tetragonal platinum(II) oxide
functional: HSE06
magnetic moment: 0.00 μB per formula unit